{"formula": "AlGd3O6", "sg": "Cmc2_1", "xc": "DFT (r2SCAN)", "hole mass (along c) [m_e]": 0.94, "hole mass (along b) [m_e]": 6.4, "hole mass (along a) [m_e]": 8.1}
{"formula": "Hf3ScN", "sg": "Pmn2_1", "xc": "DFT (r2SCAN)", "states at the Fermi level [per eV per atom]": 0.68}
{"formula": "WBeN2", "sg": "P6_3mc", "xc": "DFT (r2SCAN)", "magnetic moment [μB per atom]": 0.0}
{"formula": "Y2Ni3GaGe4", "sg": "P-4m2", "xc": "DFT (r2SCAN)", "field gradient Vzz (Y) [×10²¹ V/m²]": 4.27, "field gradient's asymmetry (Y)": 0.29, "field gradient Vzz (Ga) [×10²¹ V/m²]": -2.86, "field gradient's asymmetry (Ga)": 0.00, "quadrupole coupling size (Ga) [MHz]": 11.8, "highest NQR line (Ga) [MHz]": 5.91}
{"formula": "SnGaNi6", "sg": "P-6m2", "xc": "DFT (r2SCAN)", "remark": "metallic, and in good metals electrons carry most of the heat", "bulk over shear modulus": 2.42, "longitudinal sound speed [km/s]": 5.58, "transverse sound speed [km/s]": 2.88, "mean sound speed [km/s]": 3.23, "Debye temperature [K]": 421, "minimum lattice thermal conductivity [W/(m K)]": 1.2}
{"formula": "CrVNb", "sg": "Imma", "case": "(211) face", "xc": "DFT (r2SCAN)", "work function [eV]": 4.0}
{"formula": "ordered Rb2NaP0.5As0.5", "sg": "P-6m2", "xc": "r2SCANh", "calculated band gap [eV]": 1.0}
{"formula": "Ag3TeS3", "sg": "P2_1/m", "xc": "DFT (r2SCAN)", "absorption of a small sphere in water (400 to 700 nm) [μm²/μm³]": 13, "absorption of a small sphere in water (700 to 1350 nm) [μm²/μm³]": 10}
{"formula": "Ti3GeO8", "sg": "C222", "case": "at 300 K", "xc": "DFT (r2SCAN)", "cubic forces at classical thermal displacements percent of harmonic": 14, "four phonon percent of heat carrying phonons scattering": 6, "tunnelling percent of conductivity": 7}
{"formula": "ScTaO4", "sg": "Pnc2", "case": "Mg on Sc's site", "xc": "r2SCAN with HSE06 band edges", "remark": "further charges may be stable", "unpaired electrons (charge +1)": 0.00, "unpaired electrons (charge 0)": 1, "unpaired electrons (charge -1)": 0.00}
{"formula": "InZn5Pt6", "sg": "Immm", "xc": "DFT (r2SCAN)", "colour CIELAB (L*)": 79, "colour CIELAB (a*)": 0.00, "colour CIELAB (b*)": 5, "colour CIELAB (C*)": 5}
{"formula": "Ni4NbZr4P4", "sg": "I4/m", "xc": "DFT (r2SCAN)", "nearest neighbours (Ni–P) [Å]": 2.26, "nearest neighbours (Zr–P) [Å]": 2.69, "nearest neighbours (Nb–P) [Å]": 2.72}
{"formula": "Sc2Co3Pd", "sg": "P63/mmc", "xc": "DFT (r2SCAN)", "unscreened plasma energy of free electrons [eV]": 3.12, "lowest plasmon [eV]": 9.42, "plasmonic quality −ε1/ε2 at 633 nm": 0.14, "sunlight absorbed by an opaque piece [%]": 39, "daylight through a 10 nm film [%]": 21, "width of hyperbolic range [eV]": 0.00}
{"formula": "La8Te4SeS3", "sg": "R-3m", "xc": "r2SCAN+rVV10", "volume [Å³ per atom]": 30}
{"formula": "V3Mn6Zn2Cd", "sg": "Cmmm", "xc": "DFT-PBEsol", "remark": "doubtful", "energy of mixing from VMn2Zn and VMn2Cd in the P4/mmm structure [meV/atom]": 24.93, "Poisson's ratio (Hill average)": 0.274, "longitudinal speed of sound in a polycrystal [km/s]": 5.789, "transverse speed of sound in a polycrystal [km/s]": 3.231, "elastic Debye temperature [K]": 460.4}
{"formula": "ZrNiMgO4", "sg": "Pmma", "xc": "r2SCAN+U", "density [g/cm³]": 4.93, "energy above competing phases [meV/atom]": 58}
{"formula": "Tl2Pd3Se2", "sg": "R-3m", "xc": "DFT (r2SCAN)", "nearest neighbours (Pd–Se) [Å]": 2.46, "nearest neighbours (Pd–Tl) [Å]": 2.92}
{"formula": "PbPtF6", "sg": "R-3m", "case": "(01-12) surface, ending in F over 2 F, from the bulk band edges", "xc": "hybrid DFT (HSE06)", "surface ionization energy [eV]": 9.4}
{"formula": "La4MnOSe6", "sg": "P63mc", "case": "at 300 K", "xc": "DFT (r2SCAN)", "frequency below which heat is carried (50%) [cm-1]": 38, "frequency below which heat is carried (90%) [cm-1]": 139}
{"formula": "AgBa2O2F", "sg": "R-3m", "xc": "DFT (r2SCAN)", "strongest infrared line [cm-1]": 303, "strongest infrared line's intensity [km/mol]": 1073, "total infrared intensity [km/mol]": 2260, "highest polar longitudinal frequency [cm-1]": 585}
{"formula": "NpCsF4", "sg": "Pnma", "xc": "r2SCAN+U", "field gradient Vzz (Cs) [×10²¹ V/m²]": 8.35, "field gradient's asymmetry (Cs)": 0.77, "quadrupole coupling size (Cs) [MHz]": 0.693, "highest NQR line (Cs) [MHz]": 0.139}
{"formula": "Ag2CuTaTe4", "sg": "P-42m", "xc": "hybrid DFT (HSE06)", "electronic permittivity": 6.87, "refractive index": 2.62, "birefringence": 0.120, "reflectance below the gap": 0.200, "electronic polarisability [Å³ per formula unit]": 37.5}
{"formula": "Li2HgRhF8", "sg": "Cmmm", "xc": "hybrid DFT (HSE06)", "sizes of the largest moments within atomic spheres (Rh) [μB]": 0.60}
{"formula": "ordered Hg0.5Zn0.5S", "sg": "Cm", "case": "holes", "xc": "HSE06+SOC", "Seebeck coefficient at 600 K (doping 1e+18 per cm³) [μV/K]": 608, "Seebeck coefficient at 600 K (doping 1e+19 per cm³) [μV/K]": 412, "Seebeck coefficient at 600 K (doping 1e+20 per cm³) [μV/K]": 232, "Seebeck coefficient at 600 K (doping 1e+21 per cm³) [μV/K]": 105}